formula; space group; theory; remark; result
melt-quenched amorphous Pb0.46Bi0.39W0.15O1.495; -; r2SCAN+rVV10; a learned potential made the glass; "vibrational entropy (300 K) 3.68 k_B per atom; ZPE 50.7 meV/atom"
monoclinic Au5Ge2La4; P2/m; r2SCAN meta-GGA; -; "convex hull distance ΔE_hull 98 meV/atom; cohesive energy per atom 4.53 eV/atom; electronic density of states at the Fermi level N(EF) 0.57 per eV per atom; unrenormalised electronic heat capacity coefficient 14.9 mJ/(mol K²); crystallographic density Dx 10.17 g/cm3; formation energy per atom including spin-orbit coupling -0.856 eV/atom"
YCu3O4; Pm-3n; r2SCAN meta-GGA; -; "convex hull distance ΔE_hull 69 meV/atom; cohesive energy per atom 5.02 eV/atom; electronic density of states at the Fermi level N(EF) 0.35 per eV per atom; unrenormalised electronic heat capacity coefficient 6.48 mJ/(mol K²); crystallographic density Dx 6.51 g/cm3"
tetragonal Ag4BaIn2; I4/mcm; r2SCAN meta-GGA; -; "convex hull distance ΔE_hull 31 meV/atom; cohesive energy per atom 2.87 eV/atom; electronic density of states at the Fermi level N(EF) 0.46 per eV per atom; unrenormalised electronic heat capacity coefficient 7.63 mJ/(mol K²); crystallographic density Dx 8.00 g/cm3"
CrRh3Zn2; Cmmm; r2SCAN meta-GGA; -; "convex hull distance ΔE_hull 0.0 meV/atom; cohesive energy per atom 4.17 eV/atom; electronic density of states at the Fermi level N(EF) 0.32 per eV per atom; unrenormalised electronic heat capacity coefficient 4.56 mJ/(mol K²); crystallographic density Dx 10.2 g/cm3"
Mn24Al5; I-43m; r2SCAN meta-GGA; -; "convex hull distance ΔE_hull 74 meV/atom; cohesive energy per atom 3.35 eV/atom; electronic density of states at the Fermi level N(EF) 0.56 per eV per atom; unrenormalised electronic heat capacity coefficient 38.3 mJ/(mol K²); crystallographic density Dx 6.15 g/cm3"
Zr5FeZn4; P4/mmm; r2SCAN meta-GGA; -; "convex hull distance ΔE_hull 20 meV/atom; cohesive energy per atom 4.17 eV/atom; electronic density of states at the Fermi level N(EF) 0.42 per eV per atom; unrenormalised electronic heat capacity coefficient 9.9 mJ/(mol K²); crystallographic density Dx 7.13 g/cm3"
L21 Ag2GdIn; -; r2SCAN meta-GGA; -; "convex hull distance ΔE_hull 0.0 meV/atom; cohesive energy per atom 3.42 eV/atom; electronic density of states at the Fermi level N(EF) 0.33 per eV per atom; unrenormalised electronic heat capacity coefficient 3.12 mJ/(mol K²); crystallographic density Dx 9.47 g/cm3"
Ta2Mn3Al; P4/mmm; PBEsol+DMFT; -; Sommerfeld parameter γ 44.490 mJ/(mol K²)
triclinic B2MgO8Si2; P-1; r2SCAN+rVV10, harmonic; -; "edge wavenumber ratio ν_high/ν_low for the first gap in the r2SCAN lattice vibration spectrum (1 in the absence of a gap) 1.02; r2SCAN ZPE 109.7 meV/atom; lattice vibrational entropy (r2SCAN, T = 298 K) 133 J/(mol K)"
BaAs2Sb; C2/m; DFT (PBEsol); -; "lowest zone-center optical phonon frequency (negative if imaginary) 28.55 1/cm; average linear CTE at 300 K 14.93 ppm/K; Grüneisen constant γ at 300 K 1.140; heat capacity Cp at 300 K 98.20 J/(mol K); entropy at 298.15 K 178.40 J/(mol K)"
orthorhombic Ga4IrRhSc2; Amm2; r2SCAN meta-GGA; -; "convex hull distance ΔE_hull 34 meV/atom; cohesive energy per atom 4.80 eV/atom; electronic density of states at the Fermi level N(EF) 0.56 per eV per atom; unrenormalised electronic heat capacity coefficient 10.48 mJ/(mol K²); crystallographic density Dx 8.30 g/cm3; formation energy per atom including spin-orbit coupling -0.801 eV/atom"